Calculated properties

Co2RhLa in R-3m by DFT-PBEsol -> volume of the conventional unit cell (hexagonal axes, Z = 3) 215.7 Å³